Calculated properties

[HSE06 with spin-orbit coupling] BaW₂P₂Se₂ [Pmm2, orthorhombic]: calculated band gap = 0.92 eV
[r2SCAN] La2CoNiSn4 [Amm2]: field gradient Vzz (Co) = 0.91 ×10²¹ V/m², field gradient's asymmetry (Co) = 0.73, quadrupole coupling size (Co) = 9.21 MHz, highest NQR line (Co) = 1.86 MHz, field gradient Vzz (Ni) = -1.40 ×10²¹ V/m², field gradient's asymmetry (Ni) = 0.10
[r2SCAN] Gd2Hf2O5S2 [I4/mmm], at 600 K: lattice thermal conductivity within one 100 nm grain (a) = 3.2 W/(m K), lattice thermal conductivity within one 100 nm grain (b) = 3.2 W/(m K), lattice thermal conductivity within one 100 nm grain (c) = 1.3 W/(m K)
[PBEsol] LiBF₄ [Cmcm, orthorhombic]: lowest optical phonon at the zone centre (negative if imaginary) = 26.57 cm⁻¹
[r2SCAN] (100) Mg₂Ir₅GaB₂ surface [P4/mbm, tetragonal], top layer Ir, then Mg: surface energy = 2.32 J/m2
[PBEsol] TiMnRuAl [F4̄3m, cubic]: bulk modulus = 194 GPa
[HSE06+BSE] β-Si₃N₄ [P6₃/m, hexagonal], +1.12% shear, axes [0001] and [11̄00]: binding energy of the lowest direct exciton = 0.441 eV, refractive index at 589 nm with excitons = 2.057; vs lab value: unstrained Si3N4 (β, P63/m): refractive index = 2.02 (single crystal, at 589 nm, in the basal plane, immersion); unstrained Si3N4 (γ (spinel type), Fd-3m): exciton binding energy = 0.6 eV
[r²SCAN + spin-orbit coupling] Y2CrN4 [P21/m], holes: Seebeck coefficient at 900 K (doping 1e+18 per cm³) = 719 μV/K, Seebeck coefficient at 900 K (doping 1e+19 per cm³) = 525 μV/K, Seebeck coefficient at 900 K (doping 1e+20 per cm³) = 326 μV/K, Seebeck coefficient at 900 K (doping 1e+21 per cm³) = 130 μV/K
[PBEsol] Ca2BiSbO6 [C2/m]: lowest optical phonon at the zone centre (negative if imaginary) = 35.27 cm⁻¹, mean electronic relative permittivity = 5.089, long-wavelength refractive index (mean over directions) = 2.256
[r2SCAN] corundum-type Mg₄Ta₂O₉: mean linear thermal expansion (100 K) = 2.5 ppm/K, mean linear thermal expansion (200 K) = 6.3 ppm/K, mean linear thermal expansion (300 K) = 8.3 ppm/K, mean linear thermal expansion (400 K) = 9.2 ppm/K, mean linear thermal expansion (500 K) = 9.8 ppm/K, mean linear thermal expansion (700 K) = 10.3 ppm/K
[r2SCAN] Ti₆CuGa [P4/mmm, tetragonal]: net moment = 0.00 μB/atom
[r²SCAN+rVV10, averaged at 300 K] ordered MgSn₀.₅Si₀.₅P₂ [I4̄, tetragonal]: mean hole mass = 0.75 mₑ